Computed values

Nb2CP MAX phase by r2SCAN+rVV10 -> volumetric mass density 6.99 g/cm³, ΔE vs. competing phases -16 meV/atom, E_coh 7.11 eV/atom, total density of states (TDOS) at EF 0.32 per eV per atom [measured: density = 7.09 g/cm³ (theoretical density from lattice parameters)]
ScTi2AlC (scandium titanium aluminum carbide) [P4/mbm, no. 127] by r2SCAN+rVV10 -> volumetric mass density 3.85 g/cm³, E_coh 5.75 eV/atom, total density of states (TDOS) at EF 0.657 per eV per atom
BiMg2GaTe2 (bismuth magnesium gallium telluride) [P6_3/mmc, no. 194] by rev-vdW-DF2 -> volumetric mass density 4.65 g/cm³, ΔE vs. competing phases 214 meV/atom, total density of states (TDOS) at EF 0.28 per eV per atom
MoO(PO4) [P4/n, no. 85] by DFT-r2SCAN -> volumetric mass density 4.18 g/cm³, ΔE vs. competing phases 12 meV/atom, E_coh 5.55 eV/atom [measured: density = 4.19 g/cm³ (single crystal, X-ray density, X-ray diffraction)]
Zn2Mo3O8 (zinc molybdenum oxide) [P3m1, no. 156] by DFT-r2SCAN -> volumetric mass density 6.29 g/cm³, ΔE vs. competing phases 66 meV/atom, E_coh 5.20 eV/atom
Hf2W3Re intermetallic [P6_3/mmc, no. 194] by DFT-r2SCAN -> volumetric mass density 16.90 g/cm³, E_coh 7.61 eV/atom, total density of states (TDOS) at EF 0.48 per eV per atom
KMo3S3 [P63/m] by DFT-r2SCAN -> volumetric mass density 4.68 g/cm³, ΔE vs. competing phases -84 meV/atom, E_coh 4.75 eV/atom
AgYS2 (silver yttrium sulfide) [I4_1md, no. 109] by DFT-PBE -> volumetric mass density 4.87 g/cm³, ΔE vs. competing phases 29 meV/atom, E_coh 4.54 eV/atom